Calculations on orthorhombic Ca2PtCuAl4 (Amm2) with DFT-r2SCAN yield a unit cell volume of 312.3 Å³ and a number of atoms in the cell of 16.
Calculations on orthorhombic Sr2HgSb2 (Cmc21) with r2SCAN+rVV10 yield a conventional cell volume of 661.6 Å³ and a number of atoms in the cell of 20.
Calculations on alpha-VIr (Cmmm) with DFT-PBEsol yield a cell volume V of 106.9 Å³ and a number of atoms in the cell of 8.
Calculations on tetragonal ScNbIn (I4mm) with DFT-PBEsol yield a unit cell volume (6 atoms) of 121.2 Å³ and a volume per atom of 20.21 Å³.
With DFT-r2SCAN, we obtain for orthorhombic ZrRh (Cmcm) a unit-cell volume of 144.0 Å³, a number of formula units Z of 4 and a volume per atom of 18.01 Å³.
With DFT-PBEsol, we obtain for tetragonal RhPd4InSe (P4/mmm) a unit cell volume (7 atoms) of 111.3 Å³.
Calculations on monoclinic ordered SnSe0.25S0.25Te0.5 (P2/m) with DFT-PBE yield a unit cell volume of 239.0 Å³ and a number of atoms in the cell of 8.
With DFT-PBEsol, we obtain for InAl2As3 (Cc) a volume of the unit cell of 586.0 Å³, a number of atoms in the cell of 24 and a volume per atom of 24.42 Å³.
Calculations on orthorhombic ordered W0.75Mo0.25O3 (Pmm2) with PET-OMAD-S (machine-learned potential) yield a unit cell volume (16 atoms) of 222.8 Å³.
With DFT-PBE, we obtain for orthorhombic TiPtSi2 (Pmc21) a unit-cell volume of 119.7 Å³ and a number of atoms in the cell of 8.
Calculations on Mo3CrC4 (Imm2) with MACE-MPA-0 (machine-learned potential) yield a unit cell volume of 158.2 Å³ and a number of formula units Z of 2.
Calculations on orthorhombic BaPb2S3 (Immm) with PET-OMat-S (machine-learned potential) yield a cell volume of 351.4 Å³ and a number of atoms in the cell of 12.